Computed values

Rb4Ce3USe8 [R-3m] by r2SCAN+rVV10 shifted to the HSE06 gap => theoretical offset of the absorption onset above the band gap 0.03 eV, E_onset (direct absorption, α = 10/μm) 3.77 eV, direct optical absorption coefficient α at λ = 589 nm 2.3 per μm, ideal solar cell efficiency for a 0.5 μm thick absorber with direct absorption only 28.9 %
Li6RuN4 [P4_2/nmc] by r2SCAN shifted to the HSE06 gap => theoretical offset of the absorption onset above the band gap 0.32 eV, E_onset (direct absorption, α = 10/μm) 2.10 eV, direct optical absorption coefficient α at λ = 589 nm 11 per μm, ideal solar cell efficiency for a 0.5 μm thick absorber with direct absorption only 21.2 %